Simulation summary

[DFT (PBE)] GaLuO3 (space group P63/mmc): cell volume (Z = 2) = 133.1 Å³, volume per atom = 13.31 Å³
[r2SCAN meta-GGA] Ti6O7 (space group P-1, no. 2): cell volume (13 atoms) = 129.3 Å³, volume per atom = 9.950 Å³
[DFT (PBEsol)] Nb2C (space group Pnnm, no. 58): cell volume (Z = 2) = 82.01 Å³, volume per atom = 13.67 Å³
[DFT (PBE)] bcc Mo: cell volume = 31.61 Å³, number of atoms in the cell = 2
[r2SCAN meta-GGA] CoMnGe (space group P3m1, no. 156): cell volume (Z = 2) = 76.92 Å³
[AM05] BaSrZr2O6 (space group Pmm2): cell volume = 144.6 Å³, number of formula units Z = 1
[DFT (PBEsol)] PtLi2Ge2 (space group R-3m, no. 166): cell volume (hexagonal axes, 15 atoms) = 212.4 Å³
[r2SCAN meta-GGA] ZnCu2O4 (space group Imma, no. 74): cell volume = 285.6 Å³, number of atoms in the cell = 28
[r2SCAN meta-GGA] MoTaC2 (space group P-6, no. 174): cell volume = 138.2 Å³, number of atoms in the cell = 12
[vdW-DF2] Sc3S4 (space group I4/mmm, no. 139): cell volume = 295.9 Å³, number of atoms in the cell = 14, volume per atom = 21.13 Å³
[DFT (PBE)] SnHf3O8 (space group I-42m, no. 121): cell volume (Z = 2) = 274.0 Å³, volume per atom = 11.41 Å³
[SevenNet-0 (machine-learned potential)] SnCa4SiO8 (space group Cmmm, no. 65): cell volume (28 atoms) = 346.2 Å³